Formula, Space group, Theory, Remark, Result
ordered In0.5Ga0.5S0.5Se0.5, P6_3mc, HSE06+D3, -, unit-cell volume 207.2 Å³; number of atoms in the cell 8
PbLaAgS2Se, Cmcm, r2SCAN, -, volume of the unit cell 626.4 Å³; number of atoms in the cell 24
Ir2Mg3, P-3m1, vdW-DF-C09, -, unit-cell volume (Z = 1) 90.31 Å³; volume per atom 18.06 Å³
Ba2PbSnO6, P4/mmm, PBEsol, -, cell volume V (Z = 1) 149.7 Å³
SrSnPb2, P4/mmm, PET-MAD-S 1.6 (machine-learned potential), -, volume of the conventional unit cell 122.6 Å³; number of atoms in the cell 4
SrYMg4Pt2, Amm2, HSE06, -, unit cell volume 370.5 Å³; number of atoms in the cell 16; volume per atom 23.16 Å³
GeBiSbTe4, I-4m2, PBE, -, unit cell volume (14 atoms) 466.2 Å³
Y2FeCo2, Cmce, r2SCAN, -, unit-cell volume 362.0 Å³; number of formula units Z 4
ZrSeTe, C2/m, rev-vdW-DF2, doubtful: it relaxed to a cell whose proportions differ from the given one's by over 8%, cell volume V (12 atoms) 334.4 Å³
YPdPtAl, P-3m1, r2SCAN, -, cell volume V 149.4 Å³; number of formula units Z 2; volume per atom 18.68 Å³
PbSn, Immm, r2SCAN+rVV10, -, volume of the conventional unit cell 117.4 Å³; number of atoms in the cell 4; volume per atom 29.36 Å³
CaF2, Fm-3m, LDA, -, unit cell volume 154.6 Å³; number of atoms in the cell 12
Hf2NbCN2, I4mm, PBEsol, -, unit-cell volume (12 atoms) 135.8 Å³; volume per atom 11.32 Å³
Ca4Mg5Rh2O4, I4/mmm, r2SCAN+rVV10, -, cell volume (30 atoms) 467.1 Å³; volume per atom 15.57 Å³
NaAlSn5, P1, PBE, -, cell volume V (7 atoms) 231.0 Å³; volume per atom 33.00 Å³
Cu2GaO2(BO3), P2_1/c, r2SCAN+U, -, cell volume V 344.5 Å³; number of formula units Z 4
HoRh6Sb4, P-6m2, r2SCAN, -, conventional cell volume 198.1 Å³; number of formula units Z 1
ordered CdTe0.75Se0.25, P-43m, PET-MAD-S 1.6+D3(BJ) (machine-learned potential), -, cell volume V 263.8 Å³; number of atoms in the cell 8
GaInO2, R-3m, r2SCAN, -, volume of the conventional unit cell (hexagonal axes) 170.4 Å³; number of formula units Z 3; volume per atom 14.20 Å³
Zr2C (dizirconium carbide), P4_2/mnm, SCAN, -, cell volume V 102.8 Å³; number of formula units Z 2
CsGaS2-mC16, -, RPBE, -, cell volume V (16 atoms) 582.2 Å³; volume per atom 36.39 Å³
Ag2CuNbSe4, P-42m, vdW-DF-cx, -, cell volume (8 atoms) 206.9 Å³; volume per atom 25.86 Å³
Cs4Au2BiSb, Amm2, r2SCAN, -, unit cell volume 697.6 Å³; number of formula units Z 2; volume per atom 43.60 Å³
Sc4CuGa3, Amm2, r2SCAN, -, unit cell volume (Z = 2) 303.8 Å³